Crystal, Functional, Volume of the unit cell (hexagonal axes) [Å³], Number of atoms in the cell
rhombohedral indium sesquioxide, PBEsol, 383.7, 30